Computed values

Q: What does r²SCAN give for the (0 1 0) surface of fluor-topaz (Al₂SiO₄F₂) (top layer F, then AlO)?
A: The occupied surface-state level above the bulk VBM is 0.28 eV, the depth of empty surface states below the conduction band minimum is 0.11 eV and the mean tensile surface stress (τ_11 + τ_22)/2 is 0.3 N/m.

Task: estimate the r²SCAN result for the (100) surface of TeO3 [Pnna] (ending in 2 O over O).
Answer: occupied surface-state level above the bulk VBM 0.58 eV and mean tensile surface stress (τ_11 + τ_22)/2 -0.7 N/m